Computed values

DFT (r2SCAN) gives GaRh$_2$La (R$\bar{3}$m, rhombohedral) a mean atoms-in-molecules (AIM) charge on La of 1.48 e, a mean atoms-in-molecules (AIM) charge on Rh of -0.86 e and a mean atoms-in-molecules (AIM) charge on Ga of 0.24 e.
DFT (r2SCAN) gives ReLi$_5$O$_6$ (C2/m, monoclinic) a 11 component of the elastic stiffness tensor in Voigt notation of 198 GPa, a 12 component of the elastic stiffness tensor in Voigt notation of 47.0 GPa, a 13 component of the elastic stiffness tensor in Voigt notation of 29.7 GPa, a 22 component of the elastic stiffness tensor in Voigt notation of 213 GPa, a 23 component of the elastic stiffness tensor in Voigt notation of 29.3 GPa and a 33 component of the elastic stiffness tensor in Voigt notation of 225 GPa.